yttrium tin nitride Y3Sn6N11 [P4bm, no. 100]; PBEsol; unit cell volume (Z = 2) 638.7 Å³
Si2H2Cl4 [P21/c, no. 14]; LDA; unit cell volume (16 atoms) 323.7 Å³; volume per atom 20.23 Å³
Zr-Cu compound Zr5Cu3 [P4/mmm, no. 123]; r2SCAN; unit cell volume (Z = 1) 150.3 Å³
Re2MnB2 [P4/mbm]; r2SCAN; unit cell volume (10 atoms) 103.7 Å³; volume per atom 10.37 Å³
Ga2NP [P3m1, no. 156]; PET-MAD-S 1.6 (machine-learned potential); unit cell volume (4 atoms) 62.33 Å³
cubic zirconium oxide sulfide; r2SCAN; unit cell volume (Z = 4) 187.4 Å³
AgCd [Pm-3m]; PBEsol; unit cell volume (Z = 1) 36.39 Å³
NiAg5 [Cmmm]; EAM (force field); unit cell volume (Z = 2) 195.3 Å³